We ran r²SCAN+rVV10 on RbAsS6 (space group P2_1/m) and found that its shear elastic modulus is 5 GPa and its modulus of elasticity is 12 GPa.